Calculated properties

compound  space group  system  theory  remark  result
tetragonal ZnCa4O5  I4, tetragonal  -  r2SCAN  -  bulk over shear modulus 1.68; longitudinal sound speed 7.32 km/s; transverse sound speed 4.22 km/s; mean sound speed 4.68 km/s; Debye temperature 593 K; minimum lattice thermal conductivity 1.6 W/(m K)
Ca4ZrTi3Ge4O20  P-1  -  r2SCAN  -  electron mass (at 5° from [1−1−1]) 1.2 m_e; electron mass (at 10° from [11−1]) 2.1 m_e; electron mass (at 20° from [101]) 3.6 m_e
α-quartz silica  P3221, trigonal  holes in the valence band  HSE06 with spin–orbit coupling  -  highest power factor over relaxation time (300 K) 28 ×10¹⁰ W/(m K² s); highest power factor over relaxation time (600 K) 32 ×10¹⁰ W/(m K² s); highest power factor over relaxation time (900 K) 33 ×10¹⁰ W/(m K² s)
Ta3Co3Cu4  P3m1  -  LDA  doubtful: it includes the strain energy of another functional's geometry  formation energy 0.34 eV per atom
tetragonal FeMnCaP2  I-4m2, tetragonal  -  r2SCAN  -  permittivity at 633 nm (ε1) 7.7; permittivity at 633 nm (ε2) 18
monoclinic Sc3Y2LaO9  Cm, monoclinic  on the lattice of LaY2Lu3O9  HSE06  -  mean distance to the nearest neighbour 2.151 Å; mean distance from the Sc site to its 6 nearest neighbours 2.263 Å
trigonal ScY3C2Te2  P3m1, trigonal  -  r2SCAN  -  unscreened plasma energy of free electrons 1.72 eV; least unscreened plasma energy over polarisations 1.10 eV; lowest plasmon 16.13 eV; sunlight absorbed by an opaque piece 64 %; daylight through a 10 nm film 36 %; width of hyperbolic range 0.00 eV
cubic Cd3CaCs4Br12  Im-3m, cubic  -  r2SCAN+rVV10  -  field gradient Vzz (Cs) 0.71 ×10²¹ V/m²; field gradient's asymmetry (Cs) 0.00; quadrupole coupling size (Cs) 0.059 MHz; highest NQR line (Cs) 0.013 MHz; field gradient Vzz (Ca) 0.00 ×10²¹ V/m²; field gradient Vzz (Cd) -1.92 ×10²¹ V/m²
orthorhombic SnSrTeSe  Pmm2, orthorhombic  -  r2SCAN+rVV10  -  shear modulus 18.3 GPa; Young's modulus 46.8 GPa; Poisson ratio 0.28; density 5.19 g/cm³; hydrostatic bulk modulus 35.3 GPa; universal anisotropy index 2.8
Fd-3m PrMg2 (110) grown on I-42d AgGaS2 (101)  -  -  r2SCAN+rVV10  this method failed a lab check: work of separation  work of separation 2.09 J/m²
rhombohedral Ga2MgN2  R-3m, rhombohedral  -  r2SCAN  -  bulk modulus 150 GPa
Y2Pt3Al  P63/mmc  -  r2SCAN  -  unscreened plasma energy of free electrons 3.56 eV; least unscreened plasma energy over polarisations 2.81 eV; lowest plasmon 14.04 eV; plasmonic quality −ε1/ε2 at 633 nm 0.16; sunlight absorbed by an opaque piece 42 %; daylight through a 10 nm film 26 %
Ti5TaCo4  P4/mmm  -  r2SCAN+DMFT at 600 K with a fixed double counting  -  magnetic ions' share of the states at the poorer edge of the gap by DMFT, taken as 0 if there is no gap or a wide band sets it 0.00 %; mean lasting moment of the Co atoms by DMFT 0.38 μB
kesterite copper zinc silicon selenide  -  -  r2SCAN  -  mean on site force constant (Cu) 63 N/m; mean on site force constant (Zn) 99 N/m; mean on site force constant (Si) 218 N/m; mean on site force constant (Se) 151 N/m
orthorhombic Rh4HfScSi2  Amm2, orthorhombic  -  r2SCAN  -  interband ε2 (0.5 eV) 33; interband ε2 (0.75 eV) 14; interband ε2 (1 eV) 10; interband ε2 (1.25 eV) 15; interband ε2 (1.5 eV) 17; interband ε2 (2 eV) 20
orthorhombic Re2VTa2  Cmcm, orthorhombic  -  the Boltzmann equation for a metal (on r2SCAN's electron-phonon coupling, with PBEsol's spin-orbit correction)  -  mean free path of electrons at 300 K in r2SCAN, with any correction for spin-orbit coupling 32.7 nm; phonon-limited resistivity at 300 K in r2SCAN, with any correction for spin-orbit coupling 5.71 μΩ cm; resistivity at 300 K of a square wire 8 nm wide in r2SCAN, with any correction for spin-orbit coupling 20.7 μΩ cm; Drude lifetime of the electrons at 300 K in r2SCAN, with any correction for spin-orbit coupling 42.6 fs; ratio of the highest to the lowest resistivity by direction 1.83; phonon-limited resistivity at 300 K along the best direction 4.82 μΩ cm
rhombohedral YScB2O6  R-3, rhombohedral  -  r2SCAN with independent particles and HSE06's gap  -  Abbe number 58.3; spread of the onset of absorption between polarisations 0.28 eV; electronic permittivity by independent particles 3.14; limiting solar efficiency of a film 500 nm thick 0.0 %; absorption coefficient at 589 nm 0.00 per μm
Ni5Rh4Ir  C2/m  -  r2SCAN  -  log moment slope with log volume 2.03; hydrostatic bulk modulus 238 GPa
inverse perovskite Ba3PbO  Pm-3m  -  PBEsol  -  longitudinal speed of sound in a polycrystal 3.365 km/s; transverse speed of sound in a polycrystal 2.001 km/s; elastic Debye temperature 208.5 K
monoclinic In5Cd2Mg5  C2/m, monoclinic  -  r2SCAN  -  net magnetic moment 0.00 μB per atom
tetragonal CuZr4Si  P4/mcc, tetragonal  -  r2SCAN  -  quadrupole coupling size (Cu) 9.64 MHz; highest NQR line (Cu) 4.82 MHz; field gradient Vzz (Si) 4.51 ×10²¹ V/m²; field gradient's asymmetry (Si) 0.00
hexagonal Al5InCaBa4  P-6m2, hexagonal  Si at the Al position (4-fold site), 1 in 20  HSE06  -  density of states within about 0.4 eV of the Fermi level 0.458 states/eV per atom
orthorhombic PtRhVNb  Pmmm, orthorhombic  -  r2SCAN  -  shear modulus 113 GPa; Young's modulus 291 GPa; Poisson ratio 0.29; density 12.3 g/cm³; hydrostatic bulk modulus 225 GPa; universal anisotropy index 0.82
tetragonal Zn2Co3Mg  P4/mmm, tetragonal  -  r2SCAN  -  largest atomic moment 2.19 μB; magnetisation 0.00 T; size of the spin polarisation at Fermi level 0.00 %; lead of parallel spins over the best other order -4 meV per magnetic atom
F-43m GaN (110) grown on P-3m1 HfS2 (0001)  -  -  r2SCAN+rVV10  -  work of separation 0.40 J/m²; shortest distance across 2.78 Å; interface dipole 0.45 eV
hexagonal ZnZr2N  P63/mmc, hexagonal  -  r2SCAN  -  volume 16.3 Å³ per atom
LaNiCuSn2  P4/nmm  -  r2SCAN  -  electrons per atom (filled shells, Cu 3d) 9.7; band centre from the Fermi level (filled shells, Cu 3d) -3.12 eV; electrons per atom (filled shells, Sn 5s) 1.4; band centre from the Fermi level (filled shells, Sn 5s) -7.69 eV; electrons per atom (filled shells, Sn 5p) 3.0; band centre from the Fermi level (filled shells, Sn 5p) -2.83 eV
Y4ZnBi  F-43m  -  r2SCAN  -  site moments (Bi) -0.05 μB
hexagonal AlTaHfC  P-6m2, hexagonal  -  r2SCAN  -  volume 15.2 Å³ per atom
monoclinic NaFe2Mo2O8(OH)·H2O  Cm, monoclinic  -  HSE06  -  sizes of the largest moments within atomic spheres (Fe) 3.45 μB
hexagonal Pd3Ta  P63/mmc, hexagonal  -  r2SCAN  -  density 13.65 g/cm³; mean distance to the nearest neighbour 2.733 Å; lattice constant a 5.503 Å; lattice constant c 4.641 Å; mean distance from the Pd site to its 12 nearest neighbours 2.783 Å
triclinic Cu6OF11  P1, triclinic  -  r2SCAN  -  magnetisation 0.058 T